Calculated properties

r2SCAN+rVV10 predicts that Cr2SeSI2 (P21/m, No. 11) (remark: the magnetic order is undecided) has a total magnetic moment per formula unit of 6.0 μB.